Computed values

| Crystal | Space group | Functional | p-type pinning energy E_pin(p) − E_VBM [eV] | n-type doping limit (E_CBM − E_F) [eV] |
|---|---|---|---|---|
| ordered InAs0.5P0.5 | No. 115 | r2SCAN+rVV10 with HSE06 band edges | -0.53 | -1.05 |
| HgLiCsS2 | No. 67 | r2SCAN+rVV10 with HSE06 band edges | 0.79 | 1.27 |